r2SCAN+rVV10 gives ordered CdTe₀.₂₅Se₀.₇₅ in Cm a unit cell volume (16 atoms) of 477.4 Å³.
DFT-r2SCAN gives Fe3CoSb4 in P2/m a unit cell volume (Z = 1) of 144.4 Å³.
DFT-PBEsol predicts that O6 Pb2 Ru1 Ta1 in P4/mmm has a unit cell volume (Z = 1) of 127.3 Å³.
DFT-r2SCAN predicts that Ca3 Rh6 Sr1 Zn2 in R3m has a unit cell volume (hexagonal axes) of 647.6 Å³ and a number of formula units Z of 3.
DFT-r2SCAN gives Ir2 La1 Ni3 in Cmmm a unit cell volume of 184.7 Å³, a number of atoms in the cell of 12 and a volume per atom of 15.39 Å³.
HSE06+D3 predicts that C₁₂H₄P₂Se₂ in P-1 has a unit cell volume of 617.2 Å³, a number of atoms in the cell of 40 and a volume per atom of 15.43 Å³.
r2SCAN+U predicts that La7BiNi8O16(O2)8 in P1 has a unit cell volume (48 atoms) of 616.3 Å³.
DFT-PBEsol predicts that KLaCo3Ge3 in P4/nmm has a unit cell volume of 325.6 Å³ and a number of formula units Z of 2.
DFT-PBEsol predicts that Cu2 In1 in C2/c has a unit cell volume of 174.5 Å³ and a number of atoms in the cell of 12.
r2SCAN+rVV10 predicts that cesium selenide (Cs₂Se) in Pnma has a unit cell volume of 512.9 Å³ and a number of atoms in the cell of 12.
r2SCAN+rVV10 gives Ge1 Mg2 Se3 in Imm2 a unit cell volume of 253.3 Å³ and a number of formula units Z of 2.
DFT-r2SCAN predicts that Sc2Pd6B in Fm-3m has a unit cell volume (36 atoms) of 541.4 Å³.